First-principles data

With PBEsol, we obtain for CdAs2 [No. 98] a lowest Γ-point phonon frequency excluding acoustic modes (imaginary reported as negative) of 49.94 cm^-1, a mean linear thermal expansivity at 300 K of 7.243 ppm/K, an average Grüneisen parameter at 300 K of 0.593, a C_p at 300 K of 71.67 J/(mol K) and an entropy (298.15 K) of 120.27 J/(mol K).
Calculations on TiRuSi [No. 62] with PBEsol yield a lowest Γ-point phonon frequency excluding acoustic modes (imaginary reported as negative) of 75.25 cm^-1, a mean linear thermal expansivity at 300 K of 6.870 ppm/K, an average Grüneisen parameter at 300 K of 1.593, a C_p at 300 K of 67.56 J/(mol K) and an entropy (298.15 K) of 77.61 J/(mol K).
Calculations on Al2AsSb [Pmm2] with PET-OMAD-S (machine-learned potential) yield a lowest Γ-point phonon frequency excluding acoustic modes (imaginary reported as negative) of 49.53 cm^-1, a mean linear thermal expansivity at 300 K of 4.118 ppm/K, an average Grüneisen parameter at 300 K of 0.490, a C_p at 300 K of 90.20 J/(mol K) and an entropy (298.15 K) of 125.68 J/(mol K).
Calculations on PbSiS4 [No. 82] with PBEsol yield a lowest Γ-point phonon frequency excluding acoustic modes (imaginary reported as negative) of 74.04 cm^-1, a mean linear thermal expansivity at 300 K of 16.29 ppm/K, an average Grüneisen parameter at 300 K of 0.469, a C_p at 300 K of 132.18 J/(mol K) and an entropy (298.15 K) of 194.28 J/(mol K).
Calculations on TiAuAl [No. 216] with r2SCAN yield a lowest Γ-point phonon frequency excluding acoustic modes (imaginary reported as negative) of 228.5 cm^-1, a mean linear thermal expansivity at 300 K of 7.825 ppm/K, an average Grüneisen parameter at 300 K of 1.523, a C_p at 300 K of 68.85 J/(mol K) and an entropy (298.15 K) of 86.22 J/(mol K).
Calculations on CdAlPSe [No. 160] with PBEsol yield a lowest Γ-point phonon frequency excluding acoustic modes (imaginary reported as negative) of 59.96 cm^-1, an average high-frequency dielectric constant of 8.027, a mean linear thermal expansivity at 300 K of 3.996 ppm/K, an average Grüneisen parameter at 300 K of 0.512, a C_p at 300 K of 90.28 J/(mol K) and an entropy (298.15 K) of 126.64 J/(mol K).
Calculations on CaNi2P2 [No. 139] with PET-OMAD-S (machine-learned potential) yield a lowest Γ-point phonon frequency excluding acoustic modes (imaginary reported as negative) of 126.2 cm^-1, a mean linear thermal expansivity at 300 K of 13.10 ppm/K, an average Grüneisen parameter at 300 K of 1.815, a C_p at 300 K of 113.90 J/(mol K) and an entropy (298.15 K) of 130.70 J/(mol K).
With PET-OMAD-S (machine-learned potential), we obtain for CaSrSb [No. 139] a lowest Γ-point phonon frequency excluding acoustic modes (imaginary reported as negative) of 66.44 cm^-1, a mean linear thermal expansivity at 300 K of 22.41 ppm/K, a basal-plane linear expansion coefficient α_⊥ at 300 K of 27.61 ppm/K, a CTE ∥ c at 300 K of 12.02 ppm/K, an average Grüneisen parameter at 300 K of 1.595 and a C_p at 300 K of 75.48 J/(mol K).
Calculations on LiPtGa2 [No. 225] with PBEsol yield a lowest Γ-point phonon frequency excluding acoustic modes (imaginary reported as negative) of 136.1 cm^-1, a mean linear thermal expansivity at 300 K of 15.39 ppm/K, an average Grüneisen parameter at 300 K of 2.013, a C_p at 300 K of 95.12 J/(mol K) and an entropy (298.15 K) of 136.16 J/(mol K).
Calculations on pyrite-type GeN2 [Pa-3] with r2SCAN yield a lowest Γ-point phonon frequency excluding acoustic modes (imaginary reported as negative) of 222.6 cm^-1, a mean linear thermal expansivity at 300 K of 4.602 ppm/K, an average Grüneisen parameter at 300 K of 1.308, a C_p at 300 K of 44.85 J/(mol K) and an entropy (298.15 K) of 32.01 J/(mol K).
Calculations on MgMoIr2 [No. 123] with r2SCAN yield a lowest Γ-point phonon frequency excluding acoustic modes (imaginary reported as negative) of 109.4 cm^-1, a mean linear thermal expansivity at 300 K of 9.332 ppm/K, an average Grüneisen parameter at 300 K of 2.212, a C_p at 300 K of 95.76 J/(mol K) and an entropy (298.15 K) of 127.12 J/(mol K).
Calculations on ordered In0.2Ga0.8N [No. 44] with PBEsol yield a lowest Γ-point phonon frequency excluding acoustic modes (imaginary reported as negative) of 98.49 cm^-1, a mean linear thermal expansivity at 300 K of 3.834 ppm/K, an average Grüneisen parameter at 300 K of 0.804, a C_p at 300 K of 36.52 J/(mol K) and an entropy (298.15 K) of 36.08 J/(mol K).
Calculations on AgPt [P4/nmm] with r2SCAN yield a lowest Γ-point phonon frequency excluding acoustic modes (imaginary reported as negative) of 75.29 cm^-1, a mean linear thermal expansivity at 300 K of 13.01 ppm/K, an average Grüneisen parameter at 300 K of 2.582, a C_p at 300 K of 50.94 J/(mol K) and an entropy (298.15 K) of 83.24 J/(mol K).
With PBEsol, we obtain for Li2PdSb [No. 216] a lowest Γ-point phonon frequency excluding acoustic modes (imaginary reported as negative) of 131.5 cm^-1, a mean linear thermal expansivity at 300 K of 18.37 ppm/K, an average Grüneisen parameter at 300 K of 1.740, a C_p at 300 K of 92.96 J/(mol K) and an entropy (298.15 K) of 122.56 J/(mol K).
Calculations on SrMg2N2 [No. 164] with r2SCAN yield a lowest Γ-point phonon frequency excluding acoustic modes (imaginary reported as negative) of 139.9 cm^-1, a mean linear thermal expansivity at 300 K of 10.63 ppm/K, a basal-plane linear expansion coefficient α_⊥ at 300 K of 9.221 ppm/K, a CTE ∥ c at 300 K of 13.44 ppm/K, an average Grüneisen parameter at 300 K of 1.417 and a C_p at 300 K of 101.60 J/(mol K).
With r2SCAN, we obtain for BaMg2Sb2 [Fddd] a lowest Γ-point phonon frequency excluding acoustic modes (imaginary reported as negative) of 44.81 cm^-1, a mean linear thermal expansivity at 300 K of 13.74 ppm/K, an average Grüneisen parameter at 300 K of 1.309, a C_p at 300 K of 120.75 J/(mol K) and an entropy (298.15 K) of 202.85 J/(mol K).
With r2SCAN, we obtain for InAl4As3Bi2 [Imm2] a lowest Γ-point phonon frequency excluding acoustic modes (imaginary reported as negative) of 39.57 cm^-1, a mean linear thermal expansivity at 300 K of 4.501 ppm/K, an average Grüneisen parameter at 300 K of 0.565, a C_p at 300 K of 229.1 J/(mol K) and an entropy (298.15 K) of 342.7 J/(mol K).
With PET-OMAD-S (machine-learned potential), we obtain for TiSi3O8 [No. 10] a lowest Γ-point phonon frequency excluding acoustic modes (imaginary reported as negative) of 147.1 cm^-1, a mean linear thermal expansivity at 300 K of 5.204 ppm/K, an average Grüneisen parameter at 300 K of 1.342, a C_p at 300 K of 187.6 J/(mol K) and an entropy (298.15 K) of 129.2 J/(mol K).
With r2SCAN, we obtain for HfRuIrAl [No. 216] a lowest Γ-point phonon frequency excluding acoustic modes (imaginary reported as negative) of 175.8 cm^-1, a mean linear thermal expansivity at 300 K of 6.226 ppm/K, an average Grüneisen parameter at 300 K of 1.743, a C_p at 300 K of 92.92 J/(mol K) and an entropy (298.15 K) of 116.72 J/(mol K).
With PET-OMAD-S (machine-learned potential), we obtain for PtCu3 [No. 194] a lowest Γ-point phonon frequency excluding acoustic modes (imaginary reported as negative) of 59.68 cm^-1, a mean linear thermal expansivity at 300 K of 13.53 ppm/K, a basal-plane linear expansion coefficient α_⊥ at 300 K of 12.54 ppm/K, a CTE ∥ c at 300 K of 15.50 ppm/K, an average Grüneisen parameter at 300 K of 2.391 and a C_p at 300 K of 97.36 J/(mol K).
Calculations on ZrTe4 [P4/mcc] with PBEsol yield a lowest Γ-point phonon frequency excluding acoustic modes (imaginary reported as negative) of 62.36 cm^-1, a mean linear thermal expansivity at 300 K of 12.46 ppm/K, an average Grüneisen parameter at 300 K of 0.829, a C_p at 300 K of 123.15 J/(mol K) and an entropy (298.15 K) of 211.65 J/(mol K).
Calculations on ordered MgSe0.25Te0.75 [No. 65] with PBEsol yield a lowest Γ-point phonon frequency excluding acoustic modes (imaginary reported as negative) of 36.04 cm^-1, a mean linear thermal expansivity at 300 K of 19.66 ppm/K, an average Grüneisen parameter at 300 K of 1.929, a C_p at 300 K of 49.46 J/(mol K) and an entropy (298.15 K) of 76.76 J/(mol K).
With LDA, we obtain for MgPd2Ga [No. 225] a lowest Γ-point phonon frequency excluding acoustic modes (imaginary reported as negative) of 122.7 cm^-1, a mean linear thermal expansivity at 300 K of 14.70 ppm/K, an average Grüneisen parameter at 300 K of 2.441, a C_p at 300 K of 97.92 J/(mol K) and an entropy (298.15 K) of 141.84 J/(mol K).
Calculations on Al3NPAs [Imm2] with PBEsol yield a lowest Γ-point phonon frequency excluding acoustic modes (imaginary reported as negative) of 95.78 cm^-1, a mean linear thermal expansivity at 300 K of 3.629 ppm/K, an average Grüneisen parameter at 300 K of 0.551, a C_p at 300 K of 121.80 J/(mol K) and an entropy (298.15 K) of 127.56 J/(mol K).